Simulation summary

Sc2Pt4GaGe [Amm2] / r²SCAN / absorption of a small sphere in water (400 to 700 nm): 13 μm²/μm³ / absorption of a small sphere in water (700 to 1350 nm): 4.9 μm²/μm³
triiron boride [I-42m], biaxial ε∥ = -3%, (001) plane / HISS / net magnetic moment: 1.90 μB/atom
Bi12MnO20 [C2] / r²SCAN+U and PBEsol+U (remark: signs depend on the cell's orientation) / piezoelectric stress coefficient (e34): 1.08 C/m² / piezoelectric stress coefficient (e36): 0.05 C/m²
Mg3Al2N4 [C2/c], n-type carriers / r²SCAN + SOC / Seebeck coefficient at 300 K (doping 1e+18 per cm³): -336 μV/K / Seebeck coefficient at 300 K (doping 1e+19 per cm³): -154 μV/K / Seebeck coefficient at 300 K (doping 1e+20 per cm³): -43 μV/K
alpha-MgH2 [P42/mnm] / r²SCAN0 / computed band gap: 6.01 eV
Ba2Lu2O5 [Ima2] / r²SCAN / elastic constant (C44): 51.5 GPa / elastic constant (C55): 46.9 GPa / elastic constant (C66): 49.2 GPa
Cu3SiO4 [I-42m] / G0W0@r²SCAN / splitting of the conduction edge between the spins by G0W0 from r2SCAN: 0.00 eV / splitting of the valence edge between the spins by G0W0 from r2SCAN: 0.00 eV
LuSnF7 [P21/c] / r²SCAN / net magnetic moment: 0.00 μB/atom
Cs6K3AlSb4 [P63/mmc] / r²SCAN+rVV10 / mean on site force constant (Cs): 22 N/m / mean on site force constant (K): 26 N/m / mean on site force constant (Al): 102 N/m / mean on site force constant (Sb): 55 N/m
Y2ZnSe4 [Fd-3m], (111) slab, terminated by half a layer of Y over Zn, from the bulk band edges / r²SCAN+rVV10 / surface electron affinity: 4.05 eV
Sr6YAl(BO3)6 [R-3], temperature: 300 K / r²SCAN / cubic forces at classical thermal displacements percent of harmonic: 13 / four phonon percent of heat carrying phonons scattering: 7 / tunnelling percent of conductivity: 16
GaSe [C2/m], (001) surface / r²SCAN+rVV10 / surface ionization energy: 5.27 eV; vs expt.: GaSe (phase not stated): surface ionisation energy 5.4 eV
NaLiGe2Br6 [C2/c] / HSE / computed least direct gap: 3.96 eV / computed band gap with spin-orbit coupling: 3.90 eV
UCuSb2 [P21/m] / r²SCAN / band centre from the Fermi level (filled shells, Sb 5s): -9.65 eV / electrons per atom (filled shells, Sb 5p): 3.4 / band centre from the Fermi level (filled shells, Sb 5p): -3.18 eV
ReSeTe [P-1], two-dimensional crystal, 1 layer thick / HSEsol / computed band gap: 1.68 eV
ZrVNi [Amm2], neutral vanadium on the Ni site (next to 2 Ni, 4 V and 6 Zr), 36 atoms per supercell, pure elements as reference / r²SCAN+rVV10 / formation energy: 0.72 eV
Hf8C2O [C2/m] / r²SCAN / resistivity times mean free path along worst axis: 41.3 ×10⁻¹⁶ Ω m²
Bi4Se3O4 [Amm2], (010) in-plane biaxial strain of -3.6%, no out-of-plane cell relaxation / HSE / lowest optical phonon at the zone centre (negative if imaginary): 39.88 cm⁻¹
NaLi3ZnTeO6 [C2] / r²SCAN / mean electron effective mass: 0.52 m_e
NiPt4Al [Cmmm] / r²SCAN / bulk modulus: 239 GPa
Sr2Pd4GeP3 [P-4m2] / r²SCAN / permittivity at 633 nm (ε1): -8.3 / permittivity at 633 nm (ε2): 10
Cd6Te5Se [Cm], biaxial ε∥ = +1.5%, (010) plane / bond-order (force field) / lowest optical phonon at the zone centre (negative if imaginary): 40.17 cm⁻¹
CuPd2In3 [P4/mmm] / PET-MAD-S 1.6 (machine-learned potential) / lowest optical phonon at the zone centre (negative if imaginary): 55.83 cm⁻¹
C12H16N2O4S2 [P21] / r²SCAN+rVV10 / mean Bader charge (C): 0.31 e / mean Bader charge (H): 0.17 e / mean Bader charge (O): -1.26 e / mean Bader charge (N): -1.31 e / mean Bader charge (S): 0.62 e
SrPtZn [Pnma] / r²SCAN / states at the Fermi level per eV per atom of its element (Sr 4d): 0.32 / states at the Fermi level per eV per atom of its element (Pt 5d): 0.13 / states at the Fermi level per eV per atom of its element (Zn 3d): 0.005
NbAgAu2 [P4/mmm] / r²SCAN / elastic constant (C11): 197 GPa / elastic constant (C12): 114 GPa / elastic constant (C13): 133 GPa / elastic constant (C33): 190 GPa / elastic constant (C44): 63.3 GPa / elastic constant (C66): 30.3 GPa
InAs(100)/MgGeAs2(001) heterojunction / r²SCAN+rVV10 with dielectric-dependent hybrid r²SCAN band edges (remark: not checked against measurements) / valence offset (film less substrate): 0.24 eV / conduction offset (film less substrate): -1.16 eV
YMg3Ni [P21/m] / r²SCAN / interband ε2 (3 eV): 10 / interband ε2 (5 eV): 3.5
C6H4Cl2CuN2S [P21/m], (001) surface, ending in 2 H over half a plane of C and C2H2 / r²SCAN+rVV10 / surface energy: 0.15 J/m2
CaB3O5(OH) [Pna21] / r²SCAN, without spin-orbit coupling, over all directions / mean electron effective mass: 0.68 m_e
CaRhGeSi2 [I4mm] / r²SCAN / shear modulus: 30.4 GPa / Young's modulus: 83.1 GPa / Poisson ratio: 0.37 / density: 5.07 g/cm³ / hydrostatic bulk modulus: 103 GPa / universal anisotropy index: 1.8
Li2BeI4 [I-42m] / r²SCAN+rVV10 / energy above hull: 12 meV/atom / cohesive energy: 2.90 eV/atom / density: 3.83 g/cm³ / formation energy with spin-orbit coupling: -1.030 eV/atom